DFT results

Compound; Symmetry; System; Functional; Remark; Result; lab value
SnGeSi4; I-4m2; -; optB86b-vdW; -; electron effective mass m* 0.27 m₀; -
trigonal Mg3Nb6O11(11-20) covered by hexagonal Cr2AlC(0001); -; -; r²SCAN+rVV10 with HSE06 band edges; this method failed a lab check: a barrier's change between two metals on one substrate; "n-type barrier height 0.563 eV; p-type barrier height 0.619 eV"; -
Y4In3; R-3; -; r2SCAN meta-GGA; -; "mean Y Bader volume 19.5 Å^3; mean In Bader volume 38.2 Å^3"; -
Ni14O13F2; R-3m; -; r²SCAN+U+rVV10; -; "highest magnetic moment on any atom 1.69 Bohr magnetons; J_s 0.00 T; E(lowest non-FM order) − E(FM) -104 meV per magnetic atom"; -
Ga2SiS; I-42d; -; r2SCAN meta-GGA; -; "mean Ga Bader volume 17.8 Å^3; mean Si Bader volume 23.6 Å^3; mean S Bader volume 26.8 Å^3"; -
CeVSb3; Pbcm; 121Sb Mössbauer spectrum; r²SCAN+rVV10; -; mean IS (vs. InSb) -0.12 mm/s; -
RaSbO2At; Cmcm; -; r²SCAN+rVV10; -; "distance to the convex hull 0.0 meV per atom; D_calc 7.36 g/cm³; DFT+SOC formation energy -1.908 eV per atom"; -
γ-H4NBr; -; -; HSE06+D3; -; "length of lattice vector a 5.720 Å; c 4.110 Å; D_calc 2.419 g/cm³; average nearest-neighbour interatomic distance 1.254 Å; smallest first-neighbour distance of hydrogen 1.032 Å; maximum first-shell H–neighbour separation r_max 1.032 Å"; "a = 4.034 Å (tetragonal CsCl type, below -38 C); H4NBr (solid, Pm-3m): density 2.429 g/cm³ (298 K, cubic)"
Nb4Pd4Pt3; C2/m; -; r2SCAN meta-GGA; -; "NN Pd–Pt separation 2.62 Å; NN Nb–Pd separation 2.73 Å; nearest-neighbour spacing d(Nb–Nb) 2.77 Å"; -
ZnBeSe2; I-42d; -; r2SCAN meta-GGA; -; "conduction-band Fröhlich electron–phonon coupling constant 0.513; e⁻ polaron binding energy 21 meV; m*_pol (electron) 0.30 m₀; Fröhlich coupling constant α for holes 0.804; h⁺ polaron binding energy 33 meV; mean energy of the longitudinal polar phonons 41 meV"; -
La2In3N5; Cmc21; -; r2SCAN meta-GGA; -; formation energy from the elements -0.64 eV per atom; -
BABF (BaAl(BO3)F2); P-62c; La_Ba defect; HSE06 hybrid DFT; -; "ε(-/+) − E_v 7.14 eV; E_c − ε(-/+) 1.16 eV; ε(3-/-) − E_v 7.86 eV; E_c − ε(3-/-) 0.44 eV"; -